DFT results

Crystal; Space group; Theory; Remark; Net magnetic moment per formula unit [μB]
orthorhombic LaO8RuSr3Zn; Amm2; r2SCAN; the magnetic order is undecided; 0.00
rhombohedral AgCrI6Tl2; R3; r²SCAN+U+rVV10; -; 3.0
tetragonal titanium disilicide (TiSi2); I4/mmm; r2SCAN; -; 0.00
tetragonal MnPt; P4/mmm; LDA; not the ground state; 4.32
trigonal Ga4SSe3; P3m1; r2SCAN; -; 0.00
rhombohedral Al7Pt2Rh4; R-3m; PBE; -; 0.00
triclinic O39Sr16V12; P1; r²SCAN+U; the magnetic order is undecided; 2.00
monoclinic Sc2Si4V3; P2_1/c; PBE; -; 0.00
orthorhombic AlCsTe4Zn2; C222_1; HSE06+D3; -; 0.00
monoclinic B2Ge2Li2O10Ti; C2; r2SCAN; -; 0.00
cubic Fe3Mn; Pm-3m; WC; -; 10.74
hexagonal CoCu; P-6m2; PBE; -; 1.68
trigonal Fe5Ge; P-3m1; SCAN; -; 12.76
triclinic O29Sc6Si10; P-1; r2SCAN; -; 0.00
tetragonal Ge5ITe4; I4/mmm; r²SCAN+rVV10; -; 0.00
rhombohedral Fe2NiO6Ti; R3; r²SCAN+U; -; 8.0
monoclinic antimony pentafluoride (SbF5); C2/c; rev-vdW-DF2; -; 0.00
cubic C6Cs2LiN6Ru; Fm-3m; HSE12; another spin order may be lower; 1.00
Y3NiPd2Al3; P-62m; r2SCAN; -; 0.00
tetragonal CoCu2Pt; P4mm; PBEsol+SOC; another spin order may be lower; 1.86
KNaCaCl4; Imma; r²SCAN+rVV10; -; 0.00
monoclinic neodymium tantalate (NdTaO4); P2_1/c; PBE0; 4f moments left out; 0.00
cubic BaCaO6RuSr; F-43m; PBEsol; not the ground state; 1.88
NiRhF6; R-3; r2SCAN; -; 3.00